According to DFT (r2SCAN), La₂Ni₄AuSi₃ (lanthanum nickel gold silicide) (space group P-4m2, tetragonal) has a mean net atomic charge of La from Bader analysis of 1.57 e, a mean net atomic charge of Ni from Bader analysis of -0.46 e, a mean net atomic charge of Au from Bader analysis of -0.76 e and a mean net atomic charge of Si from Bader analysis of -0.17 e.
At the DFT (r2SCAN) level, Sr₂MnPt₇P₃ (strontium manganese platinum phosphide) (space group I-4m2, tetragonal) shows a mean net atomic charge of Sr from Bader analysis of 1.41 e, a mean net atomic charge of Mn from Bader analysis of 1.13 e, a mean net atomic charge of Pt from Bader analysis of -0.50 e and a mean net atomic charge of P from Bader analysis of -0.15 e.
At the DFT (r2SCAN) level, RhZn₂Al₆ intermetallic (space group P-62m, hexagonal) shows a mean net atomic charge of Rh from Bader analysis of -3.82 e, a mean net atomic charge of Zn from Bader analysis of -1.67 e and a mean net atomic charge of Al from Bader analysis of 1.19 e.
According to DFT (r2SCAN), Cd₂OBrF (space group C2/m, monoclinic) has a mean net atomic charge of Cd from Bader analysis of 1.28 e, a mean net atomic charge of O from Bader analysis of -1.21 e, a mean net atomic charge of Br from Bader analysis of -0.57 e and a mean net atomic charge of F from Bader analysis of -0.79 e.
At the r2SCAN+U level, Li₅Cr₃(PO₄)₄ (space group P1, triclinic) shows a mean net atomic charge of Li from Bader analysis of 0.91 e, a mean net atomic charge of Cr from Bader analysis of 1.67 e, a mean net atomic charge of P from Bader analysis of 3.87 e and a mean net atomic charge of O from Bader analysis of -1.57 e.
According to r2SCAN+rVV10, C7H14Br2O3 (space group Pmn21) has a mean net atomic charge of C from Bader analysis of 0.40 e, a mean net atomic charge of H from Bader analysis of 0.05 e, a mean net atomic charge of O from Bader analysis of -1.13 e and a mean net atomic charge of Br from Bader analysis of -0.10 e.
At the r2SCAN+U level, Mg2FeWO6 (space group P1) shows a mean net atomic charge of Mg from Bader analysis of 1.76 e, a mean net atomic charge of Fe from Bader analysis of 1.50 e, a mean net atomic charge of W from Bader analysis of 3.19 e and a mean net atomic charge of O from Bader analysis of -1.37 e.
According to DFT (r2SCAN), Pb₂HgNpO₆ (lead mercury neptunium oxide) (space group R3, rhombohedral) has a mean net atomic charge of Pb from Bader analysis of 1.43 e, a mean net atomic charge of Hg from Bader analysis of 1.11 e, a mean net atomic charge of Np from Bader analysis of 2.74 e and a mean net atomic charge of O from Bader analysis of -1.12 e.
At the r2SCAN+U level, Na₂TiVO₅ (sodium titanium vanadium oxide) (space group Cmc2₁, orthorhombic) shows a mean net atomic charge of Na from Bader analysis of 0.88 e, a mean net atomic charge of Ti from Bader analysis of 2.33 e, a mean net atomic charge of V from Bader analysis of 2.12 e and a mean net atomic charge of O from Bader analysis of -1.24 e.
At the DFT (r2SCAN) level, Cu(IO₃)₂ (space group P2₁, monoclinic) shows a mean net atomic charge of Cu from Bader analysis of 1.31 e, a mean net atomic charge of I from Bader analysis of 2.71 e and a mean net atomic charge of O from Bader analysis of -1.12 e.
At the DFT (r2SCAN) level, Sr₂NpO₅(OH) (space group P1, triclinic) shows a mean net atomic charge of Sr from Bader analysis of 1.65 e, a mean net atomic charge of Np from Bader analysis of 2.88 e, a mean net atomic charge of O from Bader analysis of -1.13 e and a mean net atomic charge of H from Bader analysis of 0.61 e.
According to r2SCAN+U+rVV10, CsPb₂VBr₈ (cesium lead vanadium bromide) (space group P-1, triclinic) has a mean net atomic charge of Cs from Bader analysis of 0.87 e, a mean net atomic charge of Pb from Bader analysis of 1.21 e, a mean net atomic charge of V from Bader analysis of 1.63 e and a mean net atomic charge of Br from Bader analysis of -0.61 e.
At the r2SCAN+rVV10 level, Tl2SnCl2F2 (space group I4/mmm) shows a mean net atomic charge of Tl from Bader analysis of 0.77 e, a mean net atomic charge of Sn from Bader analysis of 1.57 e, a mean net atomic charge of Cl from Bader analysis of -0.72 e and a mean net atomic charge of F from Bader analysis of -0.84 e.
According to r2SCAN+rVV10, Mo(O₂)F₅ (space group Immm, orthorhombic) has a mean net atomic charge of Mo from Bader analysis of 2.92 e, a mean net atomic charge of O from Bader analysis of 0.00 e and a mean net atomic charge of F from Bader analysis of -0.59 e.
According to r2SCAN+rVV10, Ba3SnO (space group Imma) has a mean net atomic charge of Ba from Bader analysis of 1.22 e, a mean net atomic charge of Sn from Bader analysis of -2.16 e and a mean net atomic charge of O from Bader analysis of -1.49 e.
At the DFT (r2SCAN) level, SrAlIO₆ (space group P-31c, trigonal) shows a mean net atomic charge of Sr from Bader analysis of 1.72 e, a mean net atomic charge of Al from Bader analysis of 2.59 e, a mean net atomic charge of I from Bader analysis of 3.66 e and a mean net atomic charge of O from Bader analysis of -1.33 e.
At the r2SCAN+U+rVV10 level, K₂Co(CO₃)₂·4H₂O (space group P2₁/c, monoclinic) shows a mean net atomic charge of K from Bader analysis of 0.88 e, a mean net atomic charge of Co from Bader analysis of 1.46 e, a mean net atomic charge of H from Bader analysis of 0.64 e, a mean net atomic charge of C from Bader analysis of 2.35 e and a mean net atomic charge of O from Bader analysis of -1.30 e.
At the r2SCAN+rVV10 level, C₁₂H₉MnO₃S (space group P2₁/m, monoclinic) shows a mean net atomic charge of Mn from Bader analysis of 1.05 e, a mean net atomic charge of H from Bader analysis of 0.06 e, a mean net atomic charge of C from Bader analysis of 0.14 e, a mean net atomic charge of O from Bader analysis of -1.22 e and a mean net atomic charge of S from Bader analysis of 0.31 e.
At the DFT (r2SCAN) level, Hf₂CuSi (hafnium copper silicide) (space group P2₁/m, monoclinic) shows a mean net atomic charge of Hf from Bader analysis of 1.47 e, a mean net atomic charge of Cu from Bader analysis of -1.44 e and a mean net atomic charge of Si from Bader analysis of -1.51 e.
At the DFT (r2SCAN) level, BaMg₅Sn₂ intermetallic (space group Immm, orthorhombic) shows a mean net atomic charge of Ba from Bader analysis of 1.19 e and a mean net atomic charge of Sn from Bader analysis of -3.05 e.
According to r2SCAN+rVV10, Na₂BiInBr₆ (sodium bismuth indium bromide) (space group R3, rhombohedral) has a mean net atomic charge of Na from Bader analysis of 0.88 e, a mean net atomic charge of Bi from Bader analysis of 1.53 e, a mean net atomic charge of In from Bader analysis of 0.76 e and a mean net atomic charge of Br from Bader analysis of -0.67 e.
According to DFT (r2SCAN), ScPd₂Ga intermetallic (space group P6₃/mmc, hexagonal) has a mean net atomic charge of Sc from Bader analysis of 1.67 e, a mean net atomic charge of Pd from Bader analysis of -0.99 e and a mean net atomic charge of Ga from Bader analysis of 0.31 e.
According to DFT (r2SCAN), Y₆RhIn₂ intermetallic (space group P-62m, hexagonal) has a mean net atomic charge of Y from Bader analysis of 1.27 e, a mean net atomic charge of Rh from Bader analysis of -3.12 e and a mean net atomic charge of In from Bader analysis of -2.25 e.
At the r2SCAN+rVV10 level, C₂₂H₄₂Si₂ (space group P-1, triclinic) shows a mean net atomic charge of Si from Bader analysis of 2.89 e and a mean net atomic charge of H from Bader analysis of 0.00 e.
At the DFT (r2SCAN) level, Sr₂Pt₄Al₃Si (strontium platinum aluminum silicide) (space group P-4m2, tetragonal) shows a mean net atomic charge of Sr from Bader analysis of 1.41 e, a mean net atomic charge of Pt from Bader analysis of -2.24 e, a mean net atomic charge of Al from Bader analysis of 1.86 e and a mean net atomic charge of Si from Bader analysis of 0.55 e.
At the DFT (r2SCAN) level, In5Ga2Sn5 (space group C2/m) shows a mean net atomic charge of In from Bader analysis of 0.13 e, a mean net atomic charge of Ga from Bader analysis of -0.11 e and a mean net atomic charge of Sn from Bader analysis of -0.09 e.
At the r2SCAN+rVV10 level, C₈H₁₂BrNO₃ (space group P1, triclinic) shows a mean net atomic charge of C from Bader analysis of 0.34 e, a mean net atomic charge of H from Bader analysis of 0.07 e, a mean net atomic charge of O from Bader analysis of -0.94 e, a mean net atomic charge of N from Bader analysis of -0.56 e and a mean net atomic charge of Br from Bader analysis of -0.14 e.
At the r2SCAN+rVV10 level, C₁₀H₂₀F₂N₂O₂Si₂ (space group P2₁/c, monoclinic) shows a mean net atomic charge of N from Bader analysis of -1.31 e, a mean net atomic charge of H from Bader analysis of 0.04 e, a mean net atomic charge of Si from Bader analysis of 3.04 e, a mean net atomic charge of C from Bader analysis of 0.01 e, a mean net atomic charge of O from Bader analysis of -1.29 e and a mean net atomic charge of F from Bader analysis of -0.89 e.
According to DFT (r2SCAN), MgCuAs (magnesium copper arsenide) (space group P6₃mc, hexagonal) has a mean net atomic charge of Mg from Bader analysis of 1.65 e, a mean net atomic charge of Cu from Bader analysis of -0.23 e and a mean net atomic charge of As from Bader analysis of -1.42 e.
At the DFT (r2SCAN) level, NbMnIr6 (space group P-6m2) shows a mean net atomic charge of Nb from Bader analysis of 1.63 e, a mean net atomic charge of Mn from Bader analysis of 1.03 e and a mean net atomic charge of Ir from Bader analysis of -0.44 e.
According to DFT (r2SCAN), HfTiZn₄ intermetallic (space group Pmmm, orthorhombic) has a mean net atomic charge of Hf from Bader analysis of 1.28 e, a mean net atomic charge of Ti from Bader analysis of 1.22 e and a mean net atomic charge of Zn from Bader analysis of -0.63 e.
At the DFT (r2SCAN) level, AgTi4Se8 (space group F-43m) shows a mean net atomic charge of Ag from Bader analysis of 0.36 e, a mean net atomic charge of Ti from Bader analysis of 1.71 e and a mean net atomic charge of Se from Bader analysis of -0.90 e.